Simulation summary

rhombohedral NdAlO₃
functional: BLYP
unit cell volume (hexagonal axes, Z = 6): 336.0 Å³
volume per atom: 11.20 Å³

ScIrCoGa (#216)
functional: PBEsol
unit cell volume (16 atoms): 222.3 Å³

InGa₃N₄ (#215)
functional: PBE
unit cell volume (8 atoms): 102.2 Å³

Ga₄BAs₄Sb (#160)
functional: r²SCAN
unit cell volume (hexagonal axes, Z = 3): 663.9 Å³

Cs₄Rb₄ZnHgBi₄ (#12)
functional: PBEsol
unit cell volume (28 atoms): 1456 Å³

Zr₄Nb₄SiGe₃ (#107)
functional: r²SCAN
unit cell volume: 445.8 Å³
number of formula units Z: 2
volume per atom: 18.58 Å³

alpha′-Ag3In (Pm-3m)
functional: SevenNet-0 (machine-learned potential)
unit cell volume (4 atoms): 76.13 Å³

ScRhFeCd (#216)
functional: HSE06
unit cell volume (Z = 4): 268.0 Å³

Ca₃AuIn₃Si₂ (#189)
functional: PBEsol
unit cell volume (9 atoms): 202.0 Å³

SnSi₆C₃Ge₄ (#8)
functional: LDA
unit cell volume (28 atoms): 442.8 Å³

AgFeH4 (Cmmm)
functional: LDA
unit cell volume (Z = 2): 92.33 Å³

Ga7N6Sb (R3m)
functional: r²SCAN
unit cell volume (hexagonal axes): 578.9 Å³
number of atoms in the cell: 42
volume per atom: 13.78 Å³

NaNbO3 (R3c)
functional: r2SCANh
unit cell volume (hexagonal axes): 356.4 Å³
number of formula units Z: 6

HfZrTi₂O₈ (#8)
functional: PET-OMAD-S (machine-learned potential)
unit cell volume: 315.2 Å³
number of formula units Z: 2

Fe2CoNi (P4/mmm)
functional: PBE
unit cell volume: 46.40 Å³
number of atoms in the cell: 4

Cu₁₆ZnGa₆TiB₈S₃₂ (#81)
functional: r2SCANh
unit cell volume: 1043 Å³
number of atoms in the cell: 64

FeCo3Ni8 (P-31m)
functional: PBEsol
unit cell volume (Z = 1): 125.5 Å³
volume per atom: 10.45 Å³

Te₇O₁₂F₄ (#1)
functional: r²SCAN
unit cell volume (Z = 1): 359.3 Å³
volume per atom: 15.62 Å³

MoPd₂ (#63)
functional: PBEsol
unit cell volume (Z = 4): 174.7 Å³

LaRuSi₂ (#11)
functional: r²SCAN
unit cell volume (Z = 2): 153.0 Å³

CaCN₂ (#122)
functional: PET-OMAD-S (machine-learned potential)
unit cell volume (32 atoms): 604.3 Å³
volume per atom: 18.89 Å³

PoSe (#123)
functional: WC
unit cell volume: 59.55 Å³
number of formula units Z: 1

Gd6Os7Al16 (Fm-3m)
functional: PBE+U
unit cell volume (116 atoms): 2051 Å³
volume per atom: 17.68 Å³

WMoO₆ (#123)
functional: PBE
unit cell volume: 112.1 Å³
number of formula units Z: 1

Pd12CuSn3 (P4/mmm)
functional: PBEsol
unit cell volume (Z = 1): 243.9 Å³

Ge4Si3C (Pm)
functional: PBEsol
unit cell volume (8 atoms): 148.1 Å³

K₂MgCoF₆ (#123)
functional: r2SCAN+U
unit cell volume (Z = 1): 130.4 Å³

MgB₂Se₄ (#87)
functional: SevenNet-l3i5 (machine-learned potential)
unit cell volume (14 atoms): 300.9 Å³

Cs4SnPBr3 (P-6m2)
functional: PBEsol
unit cell volume: 431.7 Å³
number of atoms in the cell: 9

ZrPbO4 (I-4m2)
functional: PET-OMat-S+D3(BJ) (machine-learned potential)
unit cell volume: 185.6 Å³
number of atoms in the cell: 12
volume per atom: 15.47 Å³

IrCo₂Ga₃ (#123)
functional: r²SCAN
remark: doubtful
unit cell volume (Z = 1): 74.56 Å³

InAlN2 (P3m1)
functional: HSE06
unit cell volume (4 atoms): 51.45 Å³